Q: What does r2SCAN+rVV10 give for Tl3Sc2CrTe6 (C2/m)?
A: The net magnetization is 0.26 μB per atom.